Calculated properties

| crystal | symmetry | case | method | remark | result |
|---|---|---|---|---|---|
| Mg8Ga2Al | Immm | - | r2SCAN | - | field gradient Vzz (Ga) -2.92 ×10²¹ V/m²; field gradient's asymmetry (Ga) 0.80; quadrupole coupling size (Ga) 12.1 MHz; highest NQR line (Ga) 6.64 MHz; field gradient Vzz (Al) 0.43 ×10²¹ V/m²; field gradient's asymmetry (Al) 0.81 |
| Bi2OSr4 | I4mm | negative charge carriers (e⁻) | HSE06 + spin-orbit coupling | - | Seebeck coefficient at 300 K (doping 1e+18 per cm³) -328 μV/K; Seebeck coefficient at 300 K (doping 1e+19 per cm³) -150 μV/K; Seebeck coefficient at 300 K (doping 1e+20 per cm³) -51 μV/K |
| Ga3Nb5(101) slab | I4/mcm | Nb-terminated, with Ga beneath | r2SCAN | - | tensile surface stress averaged over directions 0.9 N/m |
| Ta5AlSi2 | I4/mcm | - | r2SCAN | - | reflectance (450 nm) 46 %; reflectance (550 nm) 50 %; reflectance (633 nm) 52 %; reflectance (650 nm) 52 % |
| Hf2Ti2C3 | C2/m | (201) surface | r2SCAN | - | surface energy 2.3 J/m2 |
| Mg3IrIn3 | P63/mmc | - | r2SCAN | - | width of hyperbolic range 0.00 eV; mean interband ε2 from 800 to 2500 nm 43 |
| La2Co5Ni5 | Pmmm | - | r²SCAN + spin-orbit coupling | - | spin magnetisation 0.66 T |
| Ge2PTa6 | P-62m | - | optB86b-vdW | - | computed band gap 0.0 eV |
| ZrCuAl | Imma | -3% uniaxial strain along [010] | r2SCAN | - | lattice constant a 5.150 Å; lattice constant b 5.087 Å; lattice constant c 7.278 Å; density 6.332 g/cm³; mean distance to the nearest neighbour 2.700 Å; shortest distance from Cu to its first shell of neighbours 2.566 Å |
| Al3AmO7Yb | Cmm2 | - | r2SCAN | - | computed band gap 0.0 eV |
| MgSe3Si | P21/c | - | r²SCAN+rVV10 | - | energy above hull 94 meV/atom; cohesive energy 3.76 eV/atom; density 3.76 g/cm³ |
| Ge4Hf3Pt4Sc | P-43m | - | r2SCAN | - | density 11.82 g/cm³; energy above competing phases 31 meV/atom; cohesive energy 6.17 eV/atom; states at Fermi level 0.40 per eV per atom |
| S2Sc4Te | Cmcm | - | r2SCAN | - | formation energy -1.6 eV/atom |
| BaCaTe2 | R-3m | at 300 K | r²SCAN+rVV10 | - | lattice thermal conductivity within one 100 nm grain (a) 3.1 W/(m K); lattice thermal conductivity within one 100 nm grain (b) 3.1 W/(m K); lattice thermal conductivity within one 100 nm grain (c) 3.5 W/(m K) |
| Fe2NiPt | I4/mmm | - | HSE06 | - | computed band gap 0.0 eV |
| BaGaB4O8(OH)·H2O | C2/c | - | r2SCAN | - | hole mass (normal to the bc plane) 16 m_e; hole mass (along c) 22 m_e; hole mass (along b) 37 m_e |
| C15 Co2Ti | - | +3.6% shear, axes [001] and [110] | MEAM (force field) | - | lowest optical phonon at the zone centre (negative if imaginary) 91.13 cm⁻¹ |
| Ag2Au9Sb | P4/mmm | - | r2SCAN | - | states at the Fermi level per eV per atom of its element (Ag 4d) 0.045; states at the Fermi level per eV per atom of its element (Au 5d) 0.083; states at the Fermi level per eV per atom of its element (Sb 5s) 0.041; states at the Fermi level per eV per atom of its element (Sb 5p) 0.53 |
| PbSb2Te4 | R-3m | at 300 K | r²SCAN+rVV10 | - | lattice thermal conductivity (a) 1.3 W/(m K); lattice thermal conductivity (b) 1.3 W/(m K); lattice thermal conductivity (c) 0.56 W/(m K) |
| Sc3Sn7 | Cmmm | - | r²SCAN, for the best-conducting or the mean polarisation | - | energy of the lowest plasmon for the best-conducting or the mean polarisation 14.16 eV |
| AgAl4Cu2Ir | Cmm2 | - | PET-OMat-S (machine-learned potential) | - | bulk modulus 134 GPa |
| O5Sc2Ti | Amm2 | - | r2SCAN | - | computed least direct gap 3.63 eV |
| Ba6SSe3Te2 | C2/m | - | PET-OMat-S+D3(BJ) (machine-learned potential) | - | lowest optical phonon at the zone centre (negative if imaginary) 38.38 cm⁻¹ |
| YGe2 | C2/m | - | LDA | doubtful: it includes the strain energy of another functional's geometry | formation energy -0.6 eV/atom |
| IrSn2Y2 | C2/m | - | r2SCAN | - | formation energy -0.9 eV/atom |
| CaPt2Zr2 | I4/mmm | - | r2SCAN | - | permittivity at 633 nm (ε1) 2.2; permittivity at 633 nm (ε2) 11 |
| CoCrPt6 | P4mm | - | BEEF-vdW | - | computed band gap 0.0 eV |
| B-Nb2O5 | C2/c | - | r2SCAN | - | elastic constant (C46) -10.2 GPa |
| F3HMg | P21/m | - | r²SCAN+rVV10 | - | quadrupole coupling size (H) 0.124 MHz; highest NQR line (H) 0.094 MHz |
| InLaNY2 | P4/mmm | - | r2SCAN | metallic, and in good metals electrons carry most of the heat | bulk over shear modulus 1.45; longitudinal sound speed 5.08 km/s; transverse sound speed 3.05 km/s; mean sound speed 3.37 km/s; Debye temperature 348 K; minimum lattice thermal conductivity 0.75 W/(m K) |
| junction between In0.4375Ga0.5625As and In0.1875Al0.8125As0.6875Sb0.3125, (001) orientation, at the in-plane lattice constant of In0.82Al0.18As | - | - | HSE06 + spin-orbit coupling | - | electron barrier from the first layer into the second 0.987 eV; hole barrier from the first layer into the second 0.130 eV; computed first layer's gap 0.358 eV; computed second layer's gap 1.47 eV |
| SnTe4U | Imm2 | - | r²SCAN+rVV10 | - | formation energy -0.6 eV/atom |